Calculated properties

HSE06 with spin–orbit coupling run on GaP/AlAs1−xPx (x = 0.75) heterojunction, (110) orientation, at the in-plane lattice constant of GaP finished: electron barrier from the first layer into the second = -0.624 eV, hole barrier from the first layer into the second = 0.337 eV, calculated first layer's gap = 2.218 eV, calculated second layer's gap = 1.931 eV